First-principles data

formula, space group, case, theory, work function [eV]
Sc₂Ni₂Sn, P4/mbm, "(110) face, outermost layer Sc, subsurface 2 Sn", DFT (r2SCAN), 3.59
O3-NaTiS2, R-3m, "(11-20) surface, 10.4 Å film", hybrid DFT (HSE06), 3.69
VPt₈, I4/mmm, "(301) face, outermost layer VPt₈, subsurface VPt₈", DFT (r2SCAN), 5.51
Cu₇Ag, Pmmm, "(001) face, outermost layer Ag, subsurface Cu", DFT (r2SCAN), 4.26
HfNb₅C₄, C2/m, (112̄) face, DFT (r2SCAN), 3.83
AgZnAl₂, R3̄m, "(0001) face, outermost layer Zn, subsurface Al", DFT (r2SCAN), 4.44
ZrTiMo₂C₄, C2/m, "(010) face, 6.2 Å thin film", HISS, 3.80
SmRhGe₃, I4mm, (100) face, DFT (r2SCAN), 4.17
Hf2Si, P-62m, "(10-10) surface, 6.3 Å film", HSEsol, 4.02
ZrCu₂Zn, Fm3̄m, "(100) face, outermost layer half a layer of Cu, subsurface ZrZn", DFT (r2SCAN), 4.32
Ca2Ni3, Cmce, "(110) surface, ending in CaNi over CaNi", DFT (r2SCAN), 2.93
Y₂NiCu, Amm2, "(011) face, outermost layer Y, subsurface Cu", DFT (r2SCAN), 2.60
Sc₃Rh₂Al, P4/mmm, "(110) face, 4.6 Å thin film", DFT (PBEsol), 3.70
LaCu₂, I4₁/amd, "(100) face, 11.9 Å thin film", r2SCAN+SOC, 3.16
Sc₄NbS₈, R3̄m, (011̄5) face, DFT (r2SCAN), 5.09
Cd₂Sn₂Sb₃P, C2, "(110) face, outermost layer Sb, subsurface Sn", r2SCAN+rVV10, 4.87